1. MoSi2 on CdZnTe2 (110): r2SCAN with HSE06 band edges (remark: this method failed a lab check: a barrier's change between two contacts on one III–V crystal; this method failed a lab check: a barrier's change between two nitrides or other such compounds on Si or Ge) n-SBH 0.81 eV, p-SBH 0.67 eV
2. orthorhombic In3Zn2Sr3 (Cmcm, orthorhombic): r²SCAN cell volume per atom 28.9 A^3/atom
3. orthorhombic K2SiAsP (Ima2, orthorhombic), uniaxial strain ε = -2.4% along [001]: HSE longest As–neighbour distance in the first coordination sphere 2.371 angstrom, mean strain normal to the load axis 0.523 %
4. triclinic C4H14MnN8O6 (P-1, triclinic): r2SCAN+rVV10 conduction-band effective mass 5.90 mₑ
5. Ba3Ag2Zn2P4 (P-3m1): r2SCAN+rVV10 arithmetic mean of the phonon frequencies 146 cm⁻¹, equivalent Debye temperature for the first phonon frequency moment 280 K, largest phonon band gap 13 cm⁻¹, zero-point vibrational energy (ZPVE) 27.1 meV atom⁻¹, heat capacity per unit mass at constant volume and 298 K 0.295 J/(g K)
6. rhombohedral MnZnTeSe (R3m, rhombohedral): r2SCAN+rVV10 and HSE06 maximum e_33 over all directions 0.12 C/m², longitudinal piezoelectric d constant maximised over direction 2.2 pC/N, maximum shear piezoelectric charge constant 2.9 pC/N, hydrostatic charge coefficient d_h (absolute value) 0.3 pC/N, maximum longitudinal piezoelectric voltage coefficient g_33* 28.8 mV m/N, maximum thickness-mode electromechanical coupling coefficient k_t² 0.2 %
7. K2NaNpO5 (Immm): r²SCAN energy above hull (E_hull) 98 meV atom⁻¹, atomization energy per atom 4.69 eV per atom, mass per unit volume 4.39 g/cm³, ΔH_f (incl. SOC) -2.364 eV per atom
8. orthorhombic Sn8In3Ba3 (Immm, orthorhombic), recoil-free γ-ray resonance absorption by tin-119: r²SCAN mean IS (vs. CaSnO3 or SnO2) 2.54 mm/s
9. melt-quenched amorphous Sc2O3, point defect Ge_Sc, mean across sites: HSE (remark: this method failed its lab check; a learned potential made the glass) (0/1+) CTL above the VBM 4.31 eV, (0/1+) CTL below the CBM 1.18 eV, (1-/0) CTL above the VBM 2.93 eV, (1-/0) CTL below the CBM 2.55 eV, (1-/1+) CTL above the VBM 3.62 eV, (1-/1+) CTL below the CBM 1.86 eV
10. sillenite TiBi12O20, point defect Cl_O, 8c site (0.19, 0.19, 0.19): HSE (remark: further charges may be stable) (1-/1+) CTL above the VBM 3.43 eV, (1-/1+) CTL below the CBM 0.10 eV
11. cubic NiMg3O4 (Pm-3m, cubic): r2SCAN+U phonon free energy F_ph(50 K) 71 meV atom⁻¹, phonon free energy F_ph(100 K) 70 meV atom⁻¹, phonon free energy F_ph(200 K) 65 meV atom⁻¹, phonon free energy F_ph(298 K) 54 meV atom⁻¹, phonon free energy F_ph(600 K) -17 meV atom⁻¹, phonon free energy F_ph(1000 K) -167 meV atom⁻¹
12. Cd2STe (Pmn21), (100) surface, 13.1 Å film: BLYP+D3 VBM depth below vacuum 5.24 eV